r²SCAN+rVV10 gives SrEuMnSe3 in Cmcm a conventional cell volume of 651.4 Å³ and a number of formula units Z of 4. DFT (PBEsol) predicts that Zr₃N₄ in I4̄3d has a cell volume (Z = 4) of 436.1 Å³. MACE-MPA-0+D3(BJ) (machine-learned potential) gives Al₃NbO₇ in Pnma a volume of the unit cell of 566.6 Å³, a number of atoms in the cell of 44 and a volume per atom of 12.88 Å³. MACE-MPA-0 (machine-learned potential) gives monoclinic AlGaO₃ in C2/m a volume of the unit cell of 203.1 Å³ and a number of formula units Z of 4.